According to r2SCAN+rVV10, Sr4Sn3O10 (space group I4/mmm) has a unit-cell volume (34 atoms) of 470.9 Å³.

At the r2SCAN level, Hf3Ni2Si3 (space group Cmcm) shows a unit-cell volume of 481.9 Å³ and a number of formula units Z of 4.